Within r2SCAN+U, Bi2ZnCrO6 (P1) is found to have a ∂E_g/∂p of -43.3 meV/GPa, a calculated dE_g/d ln V of 2.67 eV, a log-log slope of magnetic moment versus volume of 0.08 and a bulk modulus B of 61.5 GPa.
Sr3W2O9 (R-3c) was studied in DFT-r2SCAN, where its ∂E_g/∂p equals -14.2 meV/GPa, its calculated dE_g/d ln V equals 1.18 eV, its calculated derivative of the smallest direct gap with respect to ln V equals 1.32 eV and its bulk modulus B equals 83.4 GPa.
Within DFT-r2SCAN, Cu2MnSnTe2S2 (C2) is found to have a ∂E_g/∂p of 25.9 meV/GPa, a calculated dE_g/d ln V of -1.51 eV, a calculated derivative of the smallest direct gap with respect to ln V of -1.51 eV, a log-log slope of magnetic moment versus volume of 0.12 and a bulk modulus B of 58.4 GPa.
RbLuZnS3 (Cmcm) was studied in r2SCAN+rVV10, where its ∂E_g/∂p equals -66.3 meV/GPa, its calculated dE_g/d ln V equals 2.21 eV, its calculated derivative of the smallest direct gap with respect to ln V equals 1.54 eV and its bulk modulus B equals 33.3 GPa.
C5H11CoNO7S (P2_1) was studied in r2SCAN+rVV10, where its ∂E_g/∂p equals -4.9 meV/GPa, its calculated dE_g/d ln V equals 0.13 eV, its calculated derivative of the smallest direct gap with respect to ln V equals 0.12 eV, its log-log slope of magnetic moment versus volume equals -0.01 and its bulk modulus B equals 26.7 GPa.
Within DFT-r2SCAN, NaBa4B10O18ClF2 (P2_1/c) is found to have a ∂E_g/∂p of 53.4 meV/GPa, a calculated dE_g/d ln V of -4.15 eV, a calculated derivative of the smallest direct gap with respect to ln V of -4.15 eV and a bulk modulus B of 77.7 GPa.
Within DFT-r2SCAN, Na3CaB5O10 (P-1) is found to have a ∂E_g/∂p of 96.9 meV/GPa, a calculated dE_g/d ln V of -4.01 eV, a calculated derivative of the smallest direct gap with respect to ln V of -4.34 eV and a bulk modulus B of 41.4 GPa.
Within DFT-r2SCAN, Sr4N2S (Cmcm) is found to have a ∂E_g/∂p of 25.0 meV/GPa, a calculated dE_g/d ln V of -1.41 eV, a calculated derivative of the smallest direct gap with respect to ln V of -1.96 eV and a bulk modulus B of 56.4 GPa.
Within r2SCAN+U, CdCrF6 (R-3) is found to have a ∂E_g/∂p of -31.9 meV/GPa, a calculated dE_g/d ln V of 0.70 eV, a calculated derivative of the smallest direct gap with respect to ln V of 0.81 eV, a log-log slope of magnetic moment versus volume of 0.01 and a bulk modulus B of 21.8 GPa.
Within r2SCAN+U, Cu5Mn2O10 (P-1) is found to have a ∂E_g/∂p of 14.7 meV/GPa, a calculated dE_g/d ln V of -0.90 eV, a calculated derivative of the smallest direct gap with respect to ln V of -1.00 eV, a log-log slope of magnetic moment versus volume of 0.02 and a bulk modulus B of 61.2 GPa.
ZnC6H2O4N2·2H2O (P-1) was studied in r2SCAN+rVV10, where its ∂E_g/∂p equals -95.4 meV/GPa, its calculated dE_g/d ln V equals 1.84 eV, its calculated derivative of the smallest direct gap with respect to ln V equals 0.99 eV and its bulk modulus B equals 19.3 GPa.
MgCdSnO4 (Imma) was studied in DFT-r2SCAN, where its ∂E_g/∂p equals 32.1 meV/GPa, its calculated dE_g/d ln V equals -4.53 eV, its calculated derivative of the smallest direct gap with respect to ln V equals -4.69 eV and its bulk modulus B equals 141 GPa.
Sc2(SeO3)3 (P6_3/m) was studied in DFT-r2SCAN, where its ∂E_g/∂p equals 70.9 meV/GPa, its calculated dE_g/d ln V equals -1.30 eV, its calculated derivative of the smallest direct gap with respect to ln V equals -1.48 eV and its bulk modulus B equals 18.4 GPa.
Within DFT-r2SCAN, Ag2F5 (P-1) is found to have a ∂E_g/∂p of -17.8 meV/GPa, a calculated dE_g/d ln V of 0.43 eV, a calculated derivative of the smallest direct gap with respect to ln V of -0.03 eV, a log-log slope of magnetic moment versus volume of -1.10 and a bulk modulus B of 24.1 GPa.
Within DFT-r2SCAN, cubic KAlO2 is found to have a ∂E_g/∂p of 42.8 meV/GPa, a calculated dE_g/d ln V of -4.27 eV, a calculated derivative of the smallest direct gap with respect to ln V of -4.28 eV and a bulk modulus B of 99.6 GPa.
WP3O9 (Cc) was studied in r2SCAN+U, where its ∂E_g/∂p equals 3.4 meV/GPa, its calculated dE_g/d ln V equals -0.17 eV, its calculated derivative of the smallest direct gap with respect to ln V equals 0.87 eV, its log-log slope of magnetic moment versus volume equals 0.00 and its bulk modulus B equals 49.4 GPa.